Computed values

| Compound | Symmetry | Method | Remark | Result |
|---|---|---|---|---|
| rhombohedral graphite (C) | R-3m | BEEF-vdW | doubtful: it relaxed to a cell whose proportions differ from the given one's by over 8% | unit-cell volume (hexagonal axes) 57.82 Å³; number of atoms in the cell 6 |
| TaSiGe2 | P-4m2 | vdW-DF | - | unit-cell volume 101.4 Å³; number of formula units Z 1 |
| CaLaCuGa | F-43m | DFT (r2SCAN) | - | unit-cell volume (16 atoms) 392.7 Å³ |
| Sn4C2AsSe | Amm2 | SevenNet-0 (machine-learned potential) | - | unit-cell volume 313.6 Å³; number of atoms in the cell 16 |
| Pb4CdSTe4 | R3m | SOGGA | - | unit-cell volume (hexagonal axes, Z = 3) 896.7 Å³ |
| Li3SeCl | R3m | r2SCAN+rVV10 | - | unit-cell volume (hexagonal axes) 288.4 Å³; number of formula units Z 3 |
| Cu2Ta4O11 | P212121 | r2SCAN+U | - | unit-cell volume 836.4 Å³; number of atoms in the cell 68 |
| FrOsF6 | R-3m | r2SCAN+rVV10 | - | unit-cell volume (hexagonal axes) 448.6 Å³; number of formula units Z 3; volume per atom 18.69 Å³ |
| HfTaSe4 | C2/m | vdW-DF3-opt2 | - | unit-cell volume 275.2 Å³; number of atoms in the cell 12 |
| Mg3TcN4 | Pmn21 | DFT (r2SCAN) | - | unit-cell volume 204.2 Å³; number of formula units Z 2; volume per atom 12.76 Å³ |
| magnesium dibromide (MgBr2) | P-3m1 | DFT-PBE | - | unit-cell volume (3 atoms) 94.92 Å³ |
| antiperovskite Sr3NSb | Pm-3m | DFT-PBEsol | - | unit-cell volume (5 atoms) 136.0 Å³; volume per atom 27.20 Å³ |
| NaCu2NbS4 | Ama2 | DFT (r2SCAN) | - | unit-cell volume (Z = 4) 765.4 Å³ |
| ordered W1.5Mo1.5Pt | P-4m2 | PET-OMat-S (machine-learned potential) | - | unit-cell volume 125.8 Å³; number of atoms in the cell 8 |
| LiLa2CuO4 | P4/mmm | DFT (r2SCAN) | - | unit-cell volume 114.0 Å³; number of atoms in the cell 8; volume per atom 14.25 Å³ |
| MnP-type cobalt monophosphide | - | DFT-PBE | - | unit-cell volume 91.76 Å³; number of atoms in the cell 8 |
| IrMo17S36 | Cm | HSE06+D3 | - | unit-cell volume (108 atoms) 1806 Å³ |
| wolframite-type GaTaO4 | P2/c | DFT (r2SCAN) | - | unit-cell volume 127.2 Å³; number of formula units Z 2 |
| Mg5CdO6 | P2/m | DFT-PBE | - | unit-cell volume 123.9 Å³; number of formula units Z 1 |
| LaGa2 | P6/mmm | revPBE+D3(BJ) | - | unit-cell volume 69.29 Å³; number of atoms in the cell 3 |
| Cu2CaGeS2Se2 | C2 | hybrid DFT (HSE06) | - | unit-cell volume (16 atoms) 358.6 Å³ |
| ordered NiGe0.5Si0.5 | P21/m | DFT-PBE | - | unit-cell volume 103.9 Å³; number of atoms in the cell 8; volume per atom 12.98 Å³ |
| ordered Ta0.5Nb0.5Pd3 | P-6m2 | PET-OMat-S (machine-learned potential) | - | unit-cell volume (8 atoms) 124.6 Å³; volume per atom 15.58 Å³ |
| Y4Pd3PtBi4 | P-43m | hybrid DFT (HSE06) | - | unit-cell volume (Z = 1) 297.6 Å³ |
| Cs3V7O16 | P1 | r2SCAN+U | - | unit-cell volume 408.2 Å³; number of formula units Z 1 |
| Li8Hf16N21 | C2/m | DFT (r2SCAN) | - | unit-cell volume 978.3 Å³; number of formula units Z 2 |
| trigonal tellurium | P3121 | DFT-PBE | - | unit-cell volume (3 atoms) 103.9 Å³ |
| KInAg2F4 | Pm | DFT (LDA) | - | unit-cell volume 122.4 Å³; number of atoms in the cell 8 |
| Ca2RuZnO6 | I4/m | hybrid DFT (HSE06) | - | unit-cell volume 227.9 Å³; number of atoms in the cell 20 |
| Sr2Cu3AuSn4 | P1 | DFT (r2SCAN) | - | unit-cell volume 231.6 Å³; number of formula units Z 1 |
| ordered Zr0.5Hf0.5O2 | I41/a | DFT (LDA) | - | unit-cell volume 257.1 Å³; number of atoms in the cell 24 |
| Co4PdNi | P-6m2 | DFT (r2SCAN) | - | unit-cell volume 69.13 Å³; number of formula units Z 1 |